{"formula": "Ir₂Cu", "sg": "No. 140", "xc": "PBEsol", "cell volume [Å³]": 161.5, "number of formula units Z": 4}